Computed values

amorphous Ni61Si39 by DFT (r2SCAN) (remark: a learned potential made the glass; this method failed its lab check) -> κ_tot(300 K) 4.77 W m⁻¹ K⁻¹, thermal conductivity (electronic, 300 K) 4.01 W m⁻¹ K⁻¹, lattice thermal conductivity κL at 300 K 0.76 W m⁻¹ K⁻¹
amorphous La44Ca30Ti26 by DFT (r2SCAN) (remark: a learned potential made the glass; the alloy has partly unmixed; this method failed its lab check) -> κ_tot(300 K) 4.03 W m⁻¹ K⁻¹, thermal conductivity (electronic, 300 K) 3.79 W m⁻¹ K⁻¹, lattice thermal conductivity κL at 300 K 0.23 W m⁻¹ K⁻¹
W61Si39 metallic glass by DFT (r2SCAN) (remark: a learned potential made the glass; this method failed its lab check) -> κ_tot(300 K) 4.45 W m⁻¹ K⁻¹, thermal conductivity (electronic, 300 K) 3.97 W m⁻¹ K⁻¹, lattice thermal conductivity κL at 300 K 0.48 W m⁻¹ K⁻¹